Computed values

When Na4NpSe5 (I4/m) is calculated with r2SCAN+rVV10, the cohesive energy is 3.53 eV atom⁻¹, the crystal density is 4.88 g/cm^3 and the formation energy with SOC is -1.245 eV atom⁻¹.
We ran r2SCAN+rVV10 on Na2UPu2Se6 (C2/m) and found that its cohesive energy is 4.57 eV atom⁻¹, its crystal density is 6.66 g/cm^3 and its formation energy with SOC is -1.665 eV atom⁻¹.
When O1-NiO2 (P-3m1) is calculated with r2SCAN+rVV10, the cohesive energy is 4.46 eV atom⁻¹ and the crystal density is 5.22 g/cm^3.
When Ba5Sr5Ca2 (C2/m) is calculated with DFT-r2SCAN, the cohesive energy is 1.94 eV atom⁻¹ and the crystal density is 2.90 g/cm^3.